First-principles data

At the r2SCAN+rVV10 level, Pn-3m SiC2N4(100), distorted by relaxation, on Im-3m Nb(100) (remark: this method missed its lab check) shows an ion-clamped dielectric constant of the film's bulk crystal perpendicular to the film plane of 2.49.